First-principles data

evGW0@PBEsol predicts that trigonal HfZrPtS6 [P3m1, #156] has a computed electronic band gap of 1.47 eV.
GW (G0W0@r2SCAN) gives rhombohedral MgY2Te4 [R-3m, #166] a computed electronic band gap of 2.06 eV.
r2SCAN predicts that tetragonal Cr3PdPt12 [P4/mmm, #123] has a computed electronic band gap of 0.00 eV.
r2SCAN0 gives cubic VGaF3 [Pm-3m, #221] ((001) biaxial strain, ε = +1%) a computed electronic band gap of 2.98 eV.
DD-RSH-CAM gives rhombohedral CsNdS2 [R-3m, #166] (remark: 4f levels left out) a computed electronic band gap of 3.71 eV.
HSE06 predicts that YIrO4 [P21/c] has a computed electronic band gap of 1.19 eV.
r2SCAN+rVV10 gives orthorhombic NiMo5 [Cmmm, #65] a computed electronic band gap of 0.00 eV.
HSE03 predicts that cubic NaSrHgBi [F-43m, #216] has a computed electronic band gap of 0.52 eV.
r2SCAN+rVV10 predicts that triclinic C16H14Cl2N2 [P-1, #2] has a computed electronic band gap of 3.15 eV.
HSE06 predicts that trigonal SnSi7 [P3m1, #156] ((0001) biaxial strain, ε = +2.4%) has a computed electronic band gap of 0.33 eV.
HSE06 gives tetragonal HgZnSn2P4 [I-4, #82] a computed electronic band gap of 1.03 eV.
HSEsol predicts that trigonal InAl3N4 [P3m1, #156] ((0001) biaxial strain, ε = +0.8%) has a computed electronic band gap of 2.58 eV.